Simulation summary

Calculations on Pm$\bar{3}$m SrHg (110)/Fm$\bar{3}$m NaCl (110), fit 3 with r2SCAN+rVV10 yield a shortest distance across of 3.02 Å and an interface dipole of 0.903 eV.
Calculations on C$_{12}$H$_{14}$N$_{2}$O$_{4}$SZn (P$\bar{1}$) with r2SCAN+rVV10 yield a nearest neighbours (H–O) of 0.98 Å, a nearest neighbours (H–C) of 1.08 Å, a nearest neighbours (N–C) of 1.33 Å, a nearest neighbours (C–C) of 1.38 Å, a nearest neighbours (O–S) of 1.53 Å and a nearest neighbours (Zn–O) of 1.96 Å.
With HSE06, we obtain for Magnéli phase V$_{4}$O$_{7}$ a calculated least direct gap of 2.16 eV, a density of 4.74 g/cm³ and an energy above competing phases of 5 meV/atom. Measurements on V4O7 (P-1) find a band gap of 0.15 eV.
Calculations on HfSiO4 (F-43m) (+2.4% uniaxial strain along [110]) with PBEsol yield an energy relative to the unstrained cell of 2.634 meV/atom and a uniaxial stress, positive in tension of 1.567 GPa.
With r2SCAN, we obtain for Mg$_{2}$RhIn (P6$_{3}$/mmc) a wavelength (dip in reflectance) of 400 nm and a reflectance (dip in reflectance) of 40 %.
With r2SCAN, we obtain for La$_{4}$MgAgZn$_{2}$ (R$\bar{3}$m) a shear modulus of 19.1 GPa, a Young's modulus of 50.2 GPa, a Poisson ratio of 0.32, a density of 6.09 g/cm³, a hydrostatic bulk modulus of 46.1 GPa and a universal anisotropy index of 1.5.
With r2SCAN+U, we obtain for Tl2MgCrF6 (I4/mmm) an energy above hull of 51 meV/atom, a density of 6.96 g/cm³ and a formation energy with spin-orbit coupling of -2.700 eV/atom.
Calculations on CaTi$_{5}$O$_{11}$ (Pnma) with r2SCAN yield a percent change of axes for 1 percent of volume (a) of 0.31, a percent change of axes for 1 percent of volume (b) of 0.39 and a percent change of axes for 1 percent of volume (c) of 0.30.